{"compound": "BaYInTe3", "space_group": "C2/m", "method": "PBE", "magnetic moment per atom [μ_B/atom]": 0.0}
{"compound": "NiMnAs", "space_group": "Pnma", "method": "r²SCAN+rVV10", "crystal density [g/cm3]": 7.63, "energy relative to the most stable decomposition products [meV atom⁻¹]": 7, "cohesive energy Ec [eV/atom]": 4.22, "electronic DOS g(EF) [per eV per atom]": 0.25}